Co₅Si in P2/m
functional: PBEsol
remark: doubtful: it relaxed to a cell whose proportions differ from the given one's by over 8%
density of states within about 0.4 eV of the Fermi level: 1.268 states/eV per atom
spin polarisation near the Fermi level: -36.04 %
highest zone-centre vibration of the computed cell: 345.1 cm⁻¹
largest spin moment on one atom: 1.337 μB

Cu2TiTe3, I substituting for Te (next to 3 Cu and 2 Ti) in a sheet, 5.56% I
functional: PBEsol
density of states within about 0.4 eV of the Fermi level: 0.416 states/eV per atom

Ba₂YAg₃Bi₄ in P4̄m2, neutral Bi-on-Ag antisite defect (4-fold site), 30-atom cell
functional: r2SCAN+SOC
density of states within about 0.4 eV of the Fermi level: 0.324 states/eV per atom

Fe₄Pt₃Co in P1̄
functional: HSE12s
density of states within about 0.4 eV of the Fermi level: 0.311 states/eV per atom
spin polarisation near the Fermi level: -46.88 %
largest spin moment on one atom: 3.577 μB